Simulation summary

CeCr(BO3)2 (space group No. 148)
functional: r²SCAN+U
volume of the conventional unit cell (hexagonal axes): 327.3 Å³
number of atoms in the cell: 30

double perovskite Ca2MnWO6
functional: r²SCAN+U
conventional cell volume (20 atoms): 240.8 Å³

HgH2SCl2 (space group No. 36)
functional: r²SCAN+rVV10
unit cell volume: 451.4 Å³
number of atoms in the cell: 24
volume per atom: 18.81 Å³

Fe5Al3 (space group Cmmm)
functional: r2SCAN
remark: doubtful: it relaxed to a cell whose proportions differ from the given one's by over 8%
unit cell volume (Z = 2): 200.4 Å³

h-scandium nitride (space group No. 194)
functional: PBE
volume of the unit cell: 53.93 Å³
number of formula units Z: 2

Zr2Si2AsTe (space group P4/nmm)
functional: r2SCAN
volume of the unit cell: 235.2 Å³
number of atoms in the cell: 12

Zr3Rh3Ga (space group No. 63)
functional: r2SCAN
unit cell volume: 503.4 Å³
number of atoms in the cell: 28

SnGe4Si7 (space group No. 8)
functional: GFN1-xTB (tight binding)
unit cell volume: 564.3 Å³
number of formula units Z: 2
volume per atom: 23.51 Å³

Cs4P3Cl3 (space group No. 8)
functional: PBEsol
unit-cell volume: 771.0 Å³
number of formula units Z: 2

AuSI (space group No. 2)
functional: PET-MAD-S 1.6+D3(BJ) (machine-learned potential)
conventional cell volume: 172.3 Å³
number of atoms in the cell: 6

GaTiSbO6 (space group No. 60)
functional: r²SCAN+rVV10
unit cell volume (Z = 4): 374.8 Å³

NaIrS2 (space group No. 164)
functional: GAM
cell volume (4 atoms): 73.38 Å³

Hf4BN2 (space group No. 63)
functional: r2SCAN
unit cell volume (28 atoms): 380.5 Å³
volume per atom: 13.59 Å³

CuBr (space group P63mc)
functional: GFN1-xTB (tight binding)
volume of the conventional unit cell (4 atoms): 98.12 Å³

InIrLi2 (space group I4/mmm)
functional: LDA
cell volume V: 114.2 Å³
number of atoms in the cell: 8

Au2NiAg (space group F-43m)
functional: PBE
volume of the conventional unit cell: 260.1 Å³
number of formula units Z: 4
volume per atom: 16.26 Å³